Calculated properties

triclinic vanadium manganese sulfide (VMnS4) in P-1 was studied in rVV10 (remark: doubtful; another spin order may be lower), where its magnetic moment per formula unit equals 1.89 μB.
tetragonal Hf4Fe3Cu intermetallic in P4/mmm was studied in r²SCAN, where its magnetic moment equals 0.52 μB/formula unit.
frohbergite (iron ditelluride) was studied in vdW-DF2, where its magnetic moment per formula unit equals 0.00 μB.
Within PBEsol+D3(BJ), CuCl3 in C2/m is found to have a total spin moment of 0.00 μB/formula unit.